DFT results

Task: estimate the r2SCAN+rVV10 result for C15H17NO2S (space group P21, No. 4).
Answer: volume 9 Å³ per atom

Task: estimate the r2SCAN+rVV10 with HSE06 band edges result for Se on Cl's site in Cd2AsCl2 (space group P21/c) (site 4e at 0.42 0.2 0.92, in the growth that favours it most).
Answer: defect formation energy at mid-gap 0.22 eV

Task: estimate the HSE06 result for ordered Hf0.75Zr0.25PdGe (space group Cm, No. 8).
Answer: average DOS within approximately ±0.4 eV of the Fermi level 0.203 states/eV per atom

Task: estimate the r2SCAN+U result for PbCu2(SeO3)2Br2 (space group Cmcm, No. 63).
Answer: E_above_hull 0.0 meV/atom, calculated density 5.35 g/cm3 and DFT+SOC formation energy -0.900 eV per atom

Task: estimate the HSE06+D3 result for CNH6F (space group R3m) (+0.5% biaxial strain in the (0001) plane).
Answer: computed minimum direct band gap 8.469 eV, E_strain 0.004 meV/atom and mean in-plane normal stress in the tension-positive convention 0.238 GPa

Q: What does r2SCAN+rVV10 shifted to the HSE06 gap give for Rb2BeTiSe4 (space group Fddd)?
A: The computed excess of the optical onset over the energy gap is 0.23 eV, the photon energy at which the direct absorption coefficient reaches 10 μm⁻¹ is 3.37 eV, the α_dir(589 nm) is 0.00 per μm and the ideal solar conversion efficiency of a 0.5 micron thick PV cell without phonon-assisted absorption is 7.3 %.

Task: estimate the r2SCAN result for Sr2Au3Zn4Sn (space group P-4m2, No. 115).
Answer: ρλ along the worst axis 52.7 ×10⁻¹⁶ Ω m²

Task: estimate the HSE06 + SOC result for orthorhombic PdSe2.
Answer: intrinsic Seebeck coefficient at 300 K -240 uV/K, intrinsic Seebeck coefficient at 600 K -127 uV/K and intrinsic Seebeck coefficient at 900 K -76 uV/K

Task: estimate the HSE06 + SOC result for electrons in the conduction band of Li2ZnGeO4 (space group Pmn21, No. 31).
Answer: thermopower at 600 K for a doping level of 1e+18 cm⁻³ -467 uV/K, thermopower at 600 K for a doping level of 1e+19 cm⁻³ -272 uV/K and thermopower at 600 K for a doping level of 1e+20 cm⁻³ -106 uV/K

Q: What does PET-OMat-S (machine-learned potential) give for Ag2CdTiS2Te2 (space group Fmm2, No. 42)?
A: The E_f is -0.5 eV per atom.

Task: estimate the r2SCAN result for Na8CeO6 (space group R-3).
Answer: volume 14 Å³ per atom

Q: What does r2SCAN+rVV10 give for a lanthanum indate (110) [Pnma]/iron diphosphide (001) [Pnnm] junction?
A: The work per unit area to separate the interface into two free surfaces is 2.04 J/m2, the shortest distance across the interface is 1.65 Å and the interface dipole is -0.983 eV.

Q: What does r2SCAN give for Hf4Co3Rh (space group R-3m, No. 166)?
A: The μ_0M is 0.33 T and the spin polarization P at the Fermi energy is 56 %.

Task: estimate the r2SCAN result for a (001)-oriented surface of In6GaBi2 (space group C2/m, No. 12) (7.9 Å film).
Answer: surface formation energy 0.3 J/m2

Q: What does r2SCAN+rVV10 give for CsPdPaSe3 (space group P21/m, No. 11)?
A: The density of electronic states at ε_F is 0.40 per eV per atom.

Q: What does r2SCAN give for Y4Pd12Al (space group Im-3m, No. 229)?
A: The average Bader volume per Y atom is 13.9 Å³, the average Bader volume per Pd atom is 19.5 Å³ and the average Bader volume per Al atom is 5.6 Å³.

Q: What does r2SCAN give for La2Rh3CuGe4 (space group P-4m2, No. 115)?
A: The bare intraband plasma frequency ħω_p is 4.18 eV, the lowest unscreened intraband plasma energy over electric-field directions is 2.55 eV, the energy of the lowest-lying plasmon is 15.27 eV, the localised surface plasmon Q factor (−ε_1/ε_2) for 633 nm light is 0.37, the α_s (opaque sample) is 40 % and the luminous transmittance of a 10 nm thick film is 40 %.

Q: What does WC give for a 2D sheet of HfNb2Se6?
A: The average DOS within approximately ±0.4 eV of the Fermi level is 0.520 states/eV per atom.

Task: estimate the r2SCAN+rVV10 result for AgBi3Te5 (space group C2/m, No. 12).
Answer: mean energy of the filled tellurium 5s states measured from the valence band edge -11.07 eV, n(Te 5p) per atom summed over filled states 4.4 and mean energy of the filled tellurium 5p states measured from the valence band edge -2.62 eV

Q: What does HSE06 give for SrCaNI (space group P-3m1, No. 164)?
A: The bulk modulus B is 51 GPa.

Q: What does r2SCAN + SOC give for Ca4SiBr4 (space group C2/m, No. 12)?
A: The valence-band spin-splitting energy is 0.00 meV, the α (VB spin splitting) is 0.00 eV Å, the SOC-induced conduction-band spin splitting is 0.00 meV and the spin-splitting coefficient α_CB is 0.00 eV Å.

Task: estimate the r2SCAN + SOC result for SrGa2Te4 (space group I422, No. 97) (remark: The undoped crystal's own electrons and holes change the coefficient by 10 μV/K or more up to 10¹⁸ per cm³ at 600 K and up to 10¹⁹ at 900 K, and the second set's often at heavier doping and lower temperature too. Those values, of which some even have their sign reversed, hang on the gap, and on giving electrons and holes the same relaxation time. r2SCAN usually makes a gap too narrow. HSE06 gives these bands a gap of 0.71 eV).
Answer: S_a (undoped, 300 K) -524 uV/K, S_a (undoped, 600 K) -279 uV/K, S_a (undoped, 900 K) -195 uV/K, S_c (undoped, 300 K) 116 uV/K, S_c (undoped, 600 K) -16 uV/K and S_c (undoped, 900 K) -51 uV/K

Q: What does r2SCAN+rVV10 give for the (010) surface of Ga2Te3 (space group Cc)?
A: The VBM depth below vacuum is 5.1 eV.

Q: What does HSE06 give for MgMoN2 (space group P63/mmc) (+2.4% biaxial strain in the (11-20) plane, other dimensions held)?
A: The computed band gap E_g is 1.2 eV.